Simulation summary

Compound & Space group & Theory & Electron DOS mass m$_{de}$ [m_0] & Conduction band effective density of states N$_c$ at 300 K [per cm³] & Energy separation to the next conduction band [eV] & Hole effective mass [m_0] & m*$_{DOS}$,h [m_0] & Valence band effective density of states N$_v$ at 300 K [per cm³] \\
\hline
RbBiH$_2$F$_8$ & P$\bar{1}$, #2 & r2SCAN+rVV10 & 1.7 & 5.7e+19 & 4.93 & 5.4 & 12 & 1.1e+21 \\